With r²SCAN, we obtain for Ti2Nb3Si4 (space group P2_1/c) an ε″ (interband, 3 eV) of 14 and an ε″ (interband, 5 eV) of 11.